Simulation summary

orthorhombic GeC₃ (Imm2, orthorhombic) / r²SCAN / unit cell volume: 138.9 Å³ / number of formula units Z: 4
tetragonal PdSe (P4₂/mbc, tetragonal) / GGA-PBEsol / cell volume V: 938.4 Å³ / number of formula units Z: 24